monoclinic LiCo$_{2}$O$_{4}$ in P2/m, #10, 600 K by r2SCAN+U -> frequency below which heat is carried in 100 nm grains (50%) 198 cm-1, frequency below which heat is carried in 100 nm grains (90%) 486 cm-1
orthorhombic Cu$_{14}$AuZn in Amm2, #38 by DFT (r2SCAN) -> field gradient Vzz (Zn) -2.06 ×10²¹ V/m², field gradient's asymmetry (Zn) 0.39, quadrupole coupling size (Zn) 6.09 MHz, highest NQR line (Zn) 1.77 MHz
WGaAl4 in P6322 by DFT (r2SCAN) -> shear modulus 107 GPa, Young's modulus 255 GPa, Poisson ratio 0.19, density 6.62 g/cm³, hydrostatic bulk modulus 138 GPa, universal anisotropy index 0.04
tetragonal Ca$_{3}$PdAg$_{2}$(1 0 1) surface in P4/mmm, #123, outermost layer CaAg, subsurface CaPd by DFT (r2SCAN) -> surface energy 0.82 J/m²
tetragonal AuAl$_{8}$ in I4/mmm, #139, under biaxial strain of +1.5% in the (100) plane, other dimensions fixed by WC -> density of states within about 0.2 eV of the Fermi level 0.337 states/eV per atom
tetragonal CdSiSb$_{2}$ in I$\bar{4}$2d, #122 by HSE06 with spin–orbit coupling -> undoped conductivity over relaxation time (a, 600 K) 0.00054 ×10¹⁸ per Ω m s, undoped conductivity over relaxation time (a, 900 K) 0.020 ×10¹⁸ per Ω m s, undoped conductivity over relaxation time (c, 600 K) 0.00064 ×10¹⁸ per Ω m s, undoped conductivity over relaxation time (c, 900 K) 0.022 ×10¹⁸ per Ω m s
Cu2AuGeS4 in I-42m by DFT (r2SCAN) -> interband ε2 (0.5 eV) 18, interband ε2 (0.75 eV) 7.6, interband ε2 (1 eV) 4.4, interband ε2 (1.25 eV) 2.3, interband ε2 (1.5 eV) 1.2, interband ε2 (2 eV) 1.4
Rb2GaAlSn4 in P21, temperature: 900, bands: hse06, carriers: holes, doping: 19 by strained cells' levels (r2SCAN, without spin-orbit coupling) -> holes' deformation potential 2.0 eV